Calculated properties

Formula, Space group, Theory, Conventional cell volume [Å³], Number of formula units Z
KY2CuS4, Cmcm, r²SCAN, 728.0, 4